First-principles data

r²SCAN+U gives V3Ba2HP6O22 (space group P-1, #2) a formation enthalpy of -2.69 eV/atom.

Experimentally, GeO2 (phase not stated) has a formation enthalpy of -138.7 kcal/mol (crystalline). DFT (PBE) predicts that beta-cristobalite-type germanium oxide (space group I-42d, #122) (remark: doubtful: it includes the strain energy of another functional's geometry) has a formation enthalpy of -1.60 eV/atom.

r²SCAN+rVV10 predicts that CrRbF4 (space group P4/mmm, #123) has a formation enthalpy of -3.16 eV/atom.

r2SCAN meta-GGA predicts that TaSnCuS5 (space group P2_1/m, #11) has a formation enthalpy of -0.72 eV/atom.